compound & space group & functional & result \\
\hline
tetragonal TaAgPtPd & I4̄m2 & r2SCAN+SOC & volume of the unit cell 126.6 Å³; number of atoms in the cell 8 \\
double perovskite Ba₂MnMoO₆ & - & r2SCAN+U & cell volume V 551.6 Å³; number of formula units Z 4 \\